DFT results

Crystal & Symmetry & Functional & Remark & Result \\
\hline
Rb2InGe4As7 & Cm & r2SCAN meta-GGA & - & volume of the conventional unit cell (Z = 2) 804.4 Å³ \\
tetragonal CdAuCuSiTe$_{4}$ & I$\bar{4}$ & PET-OMAD-S (machine-learned potential) & - & volume of the conventional unit cell (Z = 2) 461.2 Å³ \\
trigonal TcV$_{2}$ & P$\bar{3}$m1 & r2SCAN meta-GGA & - & volume of the conventional unit cell 120.9 Å³; number of atoms in the cell 9; volume per atom 13.43 Å³ \\
rhombohedral TiGeO$_{3}$ & R$\bar{3}$ & rev-vdW-DF2 & - & volume of the conventional unit cell (hexagonal axes) 426.6 Å³; number of atoms in the cell 30 \\
Zr4GeC2S & P-6m2 & r2SCAN meta-GGA & - & volume of the conventional unit cell 128.5 Å³; number of formula units Z 1; volume per atom 16.06 Å³ \\
tetragonal Cs$_{2}$HF$_{2}$Br & P4/mmm & r²SCAN+rVV10 & - & volume of the conventional unit cell 151.7 Å³; number of atoms in the cell 6; volume per atom 25.28 Å³ \\
trigonal ZrLiCsF$_{6}$ & P312 & r²SCAN+rVV10 & - & volume of the conventional unit cell 163.4 Å³; number of formula units Z 1; volume per atom 18.16 Å³ \\
trigonal TaGeAs & P3$_{2}$12 & r2SCAN meta-GGA & - & volume of the conventional unit cell 147.5 Å³; number of formula units Z 3; volume per atom 16.39 Å³ \\
tetragonal Mo$_{2}$PbSrO$_{8}$ & I$\bar{4}$ & r²SCAN+rVV10 & - & volume of the conventional unit cell (Z = 2) 349.0 Å³; volume per atom 14.54 Å³ \\
trigonal SnZn$_{6}$Y$_{2}$ & P$\bar{3}$m1 & PET-MAD-S 1.6 (machine-learned potential) & - & volume of the conventional unit cell (9 atoms) 167.3 Å³; volume per atom 18.59 Å³ \\
tetragonal TaGaSr$_{2}$O$_{6}$ & I4/m & r²SCAN+rVV10 & - & volume of the conventional unit cell (Z = 2) 243.2 Å³ \\
MnS2 & Pa-3 & MACE-MPA-0 (machine-learned potential) & - & volume of the conventional unit cell (12 atoms) 164.2 Å³ \\
Ba2Ag2CuMgF14 & P-1 & r²SCAN+U & - & volume of the conventional unit cell 546.4 Å³; number of atoms in the cell 40 \\
triclinic YBrClI & P$\bar{1}$ & r²SCAN+D3(BJ) & - & volume of the conventional unit cell (16 atoms) 487.3 Å³; volume per atom 30.45 Å³ \\
orthorhombic Ta$_{2}$CuO$_{6}$ & Imm2 & r²SCAN+U & - & volume of the conventional unit cell 217.4 Å³; number of atoms in the cell 18; volume per atom 12.08 Å³ \\
monoclinic Zr$_{2}$IClBr$_{4}$ & Pm & r²SCAN+D3(BJ) & - & volume of the conventional unit cell 258.5 Å³; number of formula units Z 1 \\
monoclinic Zn$_{2}$SrCl$_{4}$F$_{2}$ & C2/m & r²SCAN+D4 & - & volume of the conventional unit cell (18 atoms) 381.9 Å³; volume per atom 21.22 Å³ \\
tetragonal CuNb$_{4}$Sc & P4/mmm & DFT (PBEsol) & - & volume of the conventional unit cell 103.3 Å³; number of formula units Z 1 \\
AuCu3-type In$_{3}$Y & Pm$\bar{3}$m & DFT (PBEsol) & - & volume of the conventional unit cell 95.12 Å³; number of formula units Z 1; volume per atom 23.78 Å³ \\
GeSi3 & R3m & PET-MAD-S 1.6 (machine-learned potential) & - & volume of the conventional unit cell (hexagonal axes) 249.1 Å³; number of formula units Z 3 \\
orthorhombic Al$_{2}$Sr$_{3}$Ge$_{2}$ & Immm & r2SCAN meta-GGA & - & volume of the conventional unit cell 396.6 Å³; number of atoms in the cell 14; volume per atom 28.33 Å³ \\
ReNiSiP & P63mc & r2SCAN meta-GGA & - & volume of the conventional unit cell 106.6 Å³; number of atoms in the cell 8; volume per atom 13.32 Å³ \\
monoclinic Ir$_{4}$RuFe & P2/m & r2SCAN meta-GGA & doubtful & volume of the conventional unit cell 83.37 Å³; number of formula units Z 1 \\
monoclinic Ta$_{11}$Se$_{2}$S$_{3}$ & P2$_{1}$/m & r²SCAN+rVV10 & - & volume of the conventional unit cell (32 atoms) 553.0 Å³ \\